| Formula | Symmetry | Theory | Result |
|---|---|---|---|
| Sc2SeS | R-3m | r²SCAN | cell volume V (hexagonal axes) 228.2 Å³; number of atoms in the cell 12 |
| orthorhombic TmVRh | Pnma, no. 62 | GGA-PBE | cell volume V 224.3 Å³; number of formula units Z 4 |
| zinc-blende PbTe | F-43m | SevenNet-l3i5+D3(BJ) (machine-learned potential) | cell volume V (Z = 4) 377.2 Å³ |
| orthorhombic ordered K0.5Na0.5Mg0.5Zn0.5P | Pmm2, no. 25 | r2SCAN+D3(BJ) | cell volume V 128.2 Å³; number of atoms in the cell 6 |